Calculated properties

r2SCAN meta-GGA predicts that cubic Ta1 Ti1 V4 in No. 216 has an absolute value of the spin moment μS at the Ti site (SOC included) of 0.14 μ_B, an absolute value of the spin moment μS at the V site (SOC included) of 0.16 μ_B and a net spin magnetic moment including spin–orbit interaction of 1.15 μB per formula unit.